Calculated properties

* NiCoF4 (space group P21/c): r2SCAN bulk modulus 136 GPa
* LuAg2Zn (space group Fm-3m): r2SCAN bulk modulus 92 GPa
* Pt4AlGa7 (space group P-43m): r2SCAN bulk modulus 138 GPa
* Cd2Hg2SeTe3 (space group P3m1): PBEsol bulk modulus 42 GPa
* Si-II: PET-OMAD-S (machine-learned potential) bulk modulus 112 GPa [lab value: Si (Fd-3m): bulk modulus = 99 GPa (experimental reference value)]
* B2 RuGa (space group Pm-3m), on the lattice of RuAl: PBE bulk modulus 227 GPa
* FeCoGaSi (space group F-43m): r2SCAN bulk modulus 197 GPa
* In3PAs2 (space group Imm2): LDA bulk modulus 63 GPa
* Sc3CNF2 (space group P21/m): r2SCAN+rVV10 bulk modulus 98 GPa
* SrHgO2 (space group R-3m), (0001) biaxial strain, ε = -0.75%: PBEsol bulk modulus 65 GPa
* CdZn2SSe2 (space group I-4m2): PBE bulk modulus 56 GPa
* AlB3N4 (space group P-4m2), (100) biaxial strain, ε = -0.75%: PBEsol bulk modulus 337 GPa
* stannite Cu2CdSnS4 (space group I-42m): r2SCAN bulk modulus 72 GPa
* FePt2Au (space group P4/mmm): PBEsol (remark: not the ground state) bulk modulus 229 GPa
* gamma-UO2(OH)2: r2SCAN+rVV10 bulk modulus 26 GPa
* CsAlTi2O6 (space group P-1): r2SCAN+rVV10 bulk modulus 83 GPa